monoclinic ordered YAgSe0.5S1.5 (Cm), at 300 K; r²SCAN; median mean free path of heat-carrying phonons: 21 nm; median vg of heat-carrying phonons: 2.0 km/s; τ_median of heat-conducting phonons: 9.6 ps